crystal	space group	theory	result
orthorhombic La2WN3	Immm, #71	r²SCAN	unit-cell volume (12 atoms) 190.4 Å³; volume per atom 15.87 Å³
Ti2W3Cu	C2	PET-OMAD-S (machine-learned potential)	cell volume (12 atoms) 183.1 Å³
trigonal WB3P5	P3m1, #156	r²SCAN	volume of the unit cell 119.0 Å³; number of formula units Z 1
hexagonal Fe3GeTe	P-6m2, #187	r²SCAN	unit cell volume (5 atoms) 80.30 Å³
rhombohedral Ga2Te3	R-3m, #166	PBE+D3(BJ)	volume of the unit cell (hexagonal axes) 387.2 Å³; number of atoms in the cell 15
orthorhombic Al5P2As2Sb	Imm2, #44	LDA	unit cell volume (20 atoms) 449.8 Å³
orthorhombic HfTiN	Pmn21, #31	r²SCAN	unit cell volume (6 atoms) 82.98 Å³; volume per atom 13.83 Å³
rhombohedral Sn3Si5	R3m, #160	GFN1-xTB (tight binding)	cell volume V (hexagonal axes) 620.4 Å³; number of formula units Z 3
half-Heusler ScPdSb	-	r²SCAN	volume of the conventional unit cell (12 atoms) 255.0 Å³
B2 AlCo	Pm-3m	r2SCAN+SOC	conventional cell volume 22.51 Å³; number of atoms in the cell 2; volume per atom 11.25 Å³
tetragonal LaPt2Be2C	I4/mmm, #139	r²SCAN	volume of the conventional unit cell 178.0 Å³; number of atoms in the cell 12; volume per atom 14.83 Å³
monoclinic V3C2N	C2/m, #12	HSE03	unit-cell volume 103.3 Å³; number of formula units Z 2
trigonal RbPtO6Br	P312, #149	SevenNet-0 (machine-learned potential)	conventional cell volume 148.6 Å³; number of formula units Z 1; volume per atom 16.51 Å³
monoclinic BiOsO4	C2/c, #15	r²SCAN	unit cell volume (Z = 4) 303.8 Å³
tetragonal KMg4PAs2	P4/mmm, #123	HSE06	unit cell volume 198.3 Å³; number of atoms in the cell 8; volume per atom 24.79 Å³
Cs3Sc2Br9	P63/mmc	r2SCAN+rVV10	cell volume (28 atoms) 955.1 Å³
rhombohedral Y3Ga3Zn2N2	R-3m, #166	PBEsol	cell volume V (hexagonal axes, 60 atoms) 1124 Å³
tetragonal RbNaCa2AsSb	P4mm, #99	PBEsol	volume of the unit cell (6 atoms) 207.6 Å³; volume per atom 34.60 Å³
tetragonal ReSiP	I4mm, #107	r²SCAN	volume of the unit cell (6 atoms) 79.56 Å³; volume per atom 13.26 Å³
monoclinic SrCoMnN2	C2, #5	r²SCAN	cell volume (20 atoms) 276.0 Å³; volume per atom 13.80 Å³
rhombohedral La2Ni17B3	R-3m, #166	PBE	unit cell volume (hexagonal axes) 811.8 Å³; number of formula units Z 3
orthorhombic ordered Na0.75Li0.25S	C222, #21	optB88-vdW	cell volume V 428.1 Å³; number of atoms in the cell 16
orthorhombic Li2CdSiO4	C2221, #20	MACE-MPA-0 (machine-learned potential)	unit cell volume 392.3 Å³; number of atoms in the cell 32
orthorhombic LaNi5Si3	Cmcm, #63	r²SCAN	unit cell volume (Z = 4) 501.8 Å³
CsCl-type FeRh	-	PBEsol	unit cell volume 26.32 Å³; number of atoms in the cell 2; volume per atom 13.16 Å³
orthorhombic SiH3Cl	Cmc21, #36	r2SCAN+D4	cell volume V (20 atoms) 340.6 Å³
TiO2(B)	-	r²SCAN	unit cell volume (24 atoms) 285.4 Å³
tetragonal TaNb3Cr8	P-4m2, #115	MS-PBEl	unit cell volume 162.8 Å³; number of formula units Z 1; volume per atom 13.57 Å³
MnP-type NiSi	Pnma	PBE	cell volume V (Z = 4) 98.13 Å³
Sr2LaBiO6	P21/c	PBE	conventional cell volume 325.8 Å³; number of formula units Z 2; volume per atom 16.29 Å³
orthorhombic WReOs7Pd	Amm2, #38	PBE	volume of the unit cell (20 atoms) 290.8 Å³
monoclinic MgHg2Se3	Cc, #9	r²SCAN	unit cell volume (24 atoms) 682.3 Å³